Computed values

Q: What does DFT-r2SCAN give for intermetallic Y$_{2}$ZnGa$_{8}$ in P4/mmm?
A: The Y 4d orbital occupancy per atom is 2.4, the Y 4d-band center vs. E$_{F}$ (occupied states) is -2.89 eV, the Zn 3d orbital occupancy per atom is 9.9, the Zn 3d-band center vs. E$_{F}$ (occupied states) is -8.29 eV, the Ga 4s orbital occupancy per atom is 1.2 and the Ga 4s-band center vs. E$_{F}$ (occupied states) is -6.16 eV.

Task: estimate the DFT-r2SCAN result for Ba5Sr5In2 in C2/m.
Answer: Ba 5p orbital occupancy per atom 6.0, Ba 5p-band center vs. E$_{F}$ (occupied states) -14.62 eV, In 5s orbital occupancy per atom 1.7, In 5s-band center vs. E$_{F}$ (occupied states) -4.93 eV, In 5p orbital occupancy per atom 3.6 and In 5p-band center vs. E$_{F}$ (occupied states) -0.80 eV

Q: What does r2SCAN+rVV10 give for C5H6N2OS in P21/c?
A: The C 2p orbital occupancy per atom is 2.4, the C 2p-band center vs. VBM (occupied states) is -5.59 eV, the H 1s orbital occupancy per atom is 0.6, the H 1s-band center vs. VBM (occupied states) is -5.91 eV, the O 2p orbital occupancy per atom is 4.7 and the O 2p-band center vs. VBM (occupied states) is -3.64 eV.

Q: What does DFT-r2SCAN give for Ni$_{9}$GaSb$_{2}$ (nickel gallium antimonide) in P4/mmm?
A: The Sb 5s orbital occupancy per atom is 1.6, the Sb 5s-band center vs. E$_{F}$ (occupied states) is -11.09 eV, the Sb 5p orbital occupancy per atom is 3.5 and the Sb 5p-band center vs. E$_{F}$ (occupied states) is -5.58 eV.

Task: estimate the DFT-r2SCAN result for Ac2SeO6 in Fm-3m.
Answer: O 2p orbital occupancy per atom 4.7 and O 2p-band center vs. VBM (occupied states) -1.86 eV

Task: estimate the DFT-r2SCAN result for intermetallic CeCuPb in P6$_{3}$/mmc.
Answer: Ce 5d orbital occupancy per atom 2.0, Ce 5d-band center vs. E$_{F}$ (occupied states) -2.26 eV, Ce 4f orbital occupancy per atom 1.2, Ce 4f-band center vs. E$_{F}$ (occupied states) -0.43 eV, Cu 3d orbital occupancy per atom 9.7 and Cu 3d-band center vs. E$_{F}$ (occupied states) -3.00 eV

Q: What does DFT-r2SCAN give for ZrCrAs in P-62m?
A: The As 4p orbital occupancy per atom is 3.8 and the As 4p-band center vs. E$_{F}$ (occupied states) is -4.52 eV.

Task: estimate the DFT-r2SCAN result for intermetallic SrPt$_{2}$Au$_{3}$ in P6/mmm.
Answer: Pt 5d orbital occupancy per atom 9.3, Pt 5d-band center vs. E$_{F}$ (occupied states) -2.21 eV, Au 5d orbital occupancy per atom 9.7 and Au 5d-band center vs. E$_{F}$ (occupied states) -4.39 eV